Calculated properties

With r²SCAN, we obtain for TlCeMnS3 in Pnma a NN Mn–S separation of 2.36 angstrom, a NN Ce–S separation of 2.88 angstrom and a NN Tl–S separation of 3.10 angstrom.
Calculations on Ga₂Si₅Y₄ in No. 10 with r²SCAN yield a shortest Ga–Ga distance of 2.38 angstrom, a shortest Si–Si distance of 2.40 angstrom, a NN Ga–Si separation of 2.41 angstrom and a NN Y–Si separation of 2.92 angstrom.
Calculations on MnSe₅Zn₄ in No. 156 with r²SCAN yield a NN Zn–Se separation of 2.46 angstrom and a NN Mn–Se separation of 2.50 angstrom.
Calculations on GeLuRh in No. 62 with r²SCAN yield a NN Rh–Ge separation of 2.51 angstrom and a NN Lu–Ge separation of 2.93 angstrom.